Calculated properties

1. CaLaGa3S7 (space group P21): r2SCAN+SOC valence spin splitting 0.00 meV, valence spin splitting coefficient α 0.08 eV Å, conduction spin splitting 0.00 meV
2. Cs4LiCa3Br12 (space group Im-3m): r2SCAN+rVV10 plasma frequency 0.74 eV, rms Fermi velocity 1.03 ×10⁵ m/s, resistivity times mean free path 97.4 ×10⁻¹⁶ Ω m², spin polarisation of current -83 %
3. CeYSeS (space group R3m): DFT-r2SCAN magnetisation 0.14 T, spin polarisation at Fermi level 20 %
4. α-Ge, pair made of substitutional P and substitutional Sb (P_{Ge}–Sb_{Ge}): DFT-HSE06 (remark: shallow levels aren't counted) highest stable charge 2 e, lowest stable charge 0 e
5. AgAl3As2Se2 (space group P-4m2), at T = 600 K: DFT-r2SCAN lattice thermal conductivity (a) 1.6 W/(m K), lattice thermal conductivity (b) 1.6 W/(m K), lattice thermal conductivity (c) 0.45 W/(m K)
6. CsKIrF6 (space group P312): DFT-r2SCAN mean spins with what they induce (Ir) 1 μB
7. CuSe2Cl (space group P21/c), 2D form, number of layers: 2: r2SCAN+D3(BJ) cleavage energy 0.3 J/m²
8. LaNi5Zn7 (space group Imm2): DFT-r2SCAN shear modulus 44.4 GPa, Young's modulus 119 GPa, Poisson ratio 0.34, density 8.19 g/cm³, hydrostatic bulk modulus 124 GPa, universal anisotropy index 1.6
9. Sr2PtSbO6 (space group C2/m): r2SCAN shifted to the HSE06 gap calculated onset above band gap 0.17 eV, onset of direct absorption at 10 per μm 2.09 eV, efficiency of an ideal solar cell 0.5 μm thick by direct absorption 20.2 %
10. K2PtBr4 (space group P4/mmm): r2SCAN+rVV10 bulk over shear modulus 1.74, longitudinal sound speed 2.49 km/s, transverse sound speed 1.42 km/s, mean sound speed 1.58 km/s, Debye temperature 147 K, minimum lattice thermal conductivity 0.29 W/(m K)
11. La3SiBr3 (space group I4132): r2SCAN+rVV10 electrons per atom (filled shells, La 5d) 2.0, band centre from the Fermi level (filled shells, La 5d) -2.62 eV, electrons per atom (filled shells, La 4f) 0.1, band centre from the Fermi level (filled shells, La 4f) -2.50 eV, electrons per atom (filled shells, Si 3p) 2.9, band centre from the Fermi level (filled shells, Si 3p) -1.76 eV
12. Zr3I2Br4 (space group P3m1): r2SCAN+rVV10 hole mass (in the ab plane) 0.45 m_e